At the r²SCAN+rVV10 level, the 121Sb Mössbauer spectrum of Na3Ca3AlSb4 (P63mc) shows a mean isomer shift against InSb of 1.32 mm/s.

At the r2SCAN level, the 121Sb Mössbauer spectrum of YbCrSb3 (Pbcm) shows a mean isomer shift against InSb of -0.47 mm/s.

According to r²SCAN+rVV10, the 121Sb nuclear gamma resonance (NGR) spectrum of Li₄Sr₃Sb₄ (Immm) has a mean isomer shift against InSb of 1.31 mm/s.

At the r2SCAN level, the 121Sb nuclear gamma resonance (NGR) spectrum of LaCu₂Sb₂ (Cmcm) shows a mean isomer shift against InSb of 0.14 mm/s.